DFT results

B2 rhodium aluminide (Pm-3m); DFT (PBE); conventional cell volume: 27.02 Å³; number of atoms in the cell: 2; volume per atom: 13.51 Å³